Formula; Symmetry; Theory; Vibrational free energy at room temperature from SCPH with an r2SCAN-corrected potential [meV per atom]; V(300 K) from SCPH with an ML potential corrected to r²SCAN [Å3/atom]; Anharmonicity measure σ at room temperature from SCPH with an r2SCAN+rVV10-corrected potential
SiSeS; P21/c; self-consistent phonons (a learned potential corrected by r2SCAN+rVV10, on DFT's structure as the potential relaxed it when warm); 3.2; 25.44; 0.194